First-principles data

We ran DFT (PBEsol) on antifluorite magnesium stannide (remark: doubtful) and found that its D(E) averaged from about 0.2 eV below to about 0.2 eV above E_F is 0.080 states/eV per atom.

When B2 GaRu is calculated with DFT (PBE), the D(E) averaged from about 0.2 eV below to about 0.2 eV above E_F is 0.944 states/eV per atom, the average band velocity magnitude at E_F is 4.593 10⁵ m/s, the G_H is 91.80 GPa, the Young's modulus (Voigt–Reuss–Hill average) is 239.2 GPa, the C11 is 296.4 GPa and the C12 is 154.6 GPa.

When α-zirconium is calculated with DFT-LDA, the D(E) averaged from about 0.2 eV below to about 0.2 eV above E_F is 1.039 states/eV per atom and the average band velocity magnitude at E_F is 3.445 10⁵ m/s.

We ran PBE+D3(BJ) on ordered Ga0.5Al0.5As [R-3m] and found that its D(E) averaged from about 0.2 eV below to about 0.2 eV above E_F is 0.494 states/eV per atom and its average band velocity magnitude at E_F is 7.349 10⁵ m/s.

When the hafnium titanium niobium nitride HfTiNbN3 [I4mm] is calculated with r²SCAN+SOC, the D(E) averaged from about 0.2 eV below to about 0.2 eV above E_F is 0.317 states/eV per atom.

We ran DFT (PBEsol) on the tantalum hafnium tungsten carbide TaHfWC3 [I4mm] (in the TaNbWC3 lattice) and found that its D(E) averaged from about 0.2 eV below to about 0.2 eV above E_F is 0.311 states/eV per atom.

When AlB2-type tantalum diboride [P6/mmm] (-3.6% strain along [11-20], no Poisson relaxation) is calculated with DFT (PBE), the D(E) averaged from about 0.2 eV below to about 0.2 eV above E_F is 0.332 states/eV per atom, the average band velocity magnitude at E_F is 8.715 10⁵ m/s, the energy relative to the unstrained structure is 25.72 meV per atom and the σ_uniaxial (tensile > 0) is -24.71 GPa.

We ran GFN1-xTB (tight binding) on Ge2SiC [P-4m2] (-3% strain along [001], no Poisson relaxation) and found that its D(E) averaged from about 0.2 eV below to about 0.2 eV above E_F is 0.087 states/eV per atom, its energy relative to the unstrained structure is 8.261 meV per atom and its σ_uniaxial (tensile > 0) is -5.003 GPa.